{"compound": "MnFe5O8", "space_group": "No. 12", "method": "r²SCAN+U", "magnetic moment per formula unit [μB]": 9.00}
{"compound": "Mn7As4", "space_group": "No. 187", "method": "r²SCAN", "remark": "another spin order may be lower", "net magnetisation [μB per formula unit]": 22.06}
{"compound": "LaPO4", "space_group": "I-42m", "method": "r²SCAN", "magnetic moment [μB per formula unit]": 0.00}
{"compound": "FeO", "space_group": "Ama2", "method": "r²SCAN+U", "magnetic moment [μB/formula unit]": 0.00}
{"compound": "hexagonal Y2O3", "space_group": "No. 164", "method": "HSE", "total spin moment per formula unit [μB]": 0.00}
{"compound": "NiCoIn", "space_group": "No. 194", "method": "GGA-PBEsol", "remark": "another spin order may be lower", "net magnetisation per formula unit [μ_B]": 0.88}
{"compound": "Heusler MnPd2Sb", "method": "PW91", "total spin moment per formula unit [μB]": 4.39}
{"compound": "TaNbCo3Ni3", "space_group": "No. 38", "method": "PBEsol+SOC", "remark": "another spin order may be lower", "total magnetic moment per formula unit [μB]": 0.65}
{"compound": "LiTi2CoIr2Al2", "space_group": "No. 115", "method": "r²SCAN", "total magnetic moment [μB per formula unit]": 0.00}
{"compound": "CsLaFe12O20", "space_group": "F23", "method": "r²SCAN+U", "net moment [μB/formula unit]": 0.00}
{"compound": "K2RhF6", "space_group": "No. 164", "method": "HSE03", "remark": "other calculations of this phase find no net moment", "magnetic moment [μB/formula unit]": 1.00}
{"compound": "FeZnSn2O6", "space_group": "R3", "method": "AM05+U", "remark": "another spin order may be lower", "net moment per formula unit [μB]": 4.10}